According to r2SCAN+rVV10, triclinic Sb$_{8}$Se$_{9}$S$_{3}$ (P$\bar{1}$, no. 2) has a unit-cell volume of 1087 Å³ and a number of formula units Z of 2.
According to r2SCAN+U, monoclinic Fe$_{3}$K$_{2}$O$_{6}$ (C2/m, no. 12) has a unit-cell volume (Z = 2) of 291.1 Å³.
At the DFT-PBEsol level, hexagonal ReNbSi (P$\bar{6}$2m, no. 189) shows a unit-cell volume of 132.0 Å³ and a number of formula units Z of 3.
According to LAK, AuCu (Pm-3m) has a unit-cell volume (2 atoms) of 31.38 Å³.
At the PET-OMat-S (machine-learned potential) level, hexagonal Ni$_{3}$RuSiGe (P$\bar{6}$m2, no. 187) shows a unit-cell volume (6 atoms) of 73.30 Å³.
At the PBE+U level, tetragonal Mn$_{6}$GdTm$_{2}$Ge$_{6}$ (I4/mmm, no. 139) shows a unit-cell volume of 501.9 Å³ and a number of formula units Z of 2.
At the DFT-PBEsol level, FeRhS4 (P21/c) shows a unit-cell volume of 164.8 Å³, a number of formula units Z of 2 and a volume per atom of 13.73 Å³.
According to DFT-PBEsol, Sr2ScTaO6 (R-3) has a unit-cell volume (hexagonal axes, 30 atoms) of 390.3 Å³ and a volume per atom of 13.01 Å³.
According to r2SCAN+U, triclinic Ni$_{4}$OF$_{6}$ (P$\bar{1}$, no. 2) has a unit-cell volume (Z = 2) of 243.8 Å³ and a volume per atom of 11.08 Å³.
At the r2SCAN+rVV10 level, Hf3NbN4 (R-3m) shows a unit-cell volume (hexagonal axes, Z = 3) of 271.5 Å³ and a volume per atom of 11.31 Å³.
According to EAM (force field), Ti5Cu7 (P-3m1) has a unit-cell volume of 169.0 Å³ and a number of atoms in the cell of 12.
At the DFT-PBE level, hexagonal SnAuLa (P6$_{3}$mc, no. 186) shows a unit-cell volume of 159.1 Å³ and a number of formula units Z of 2.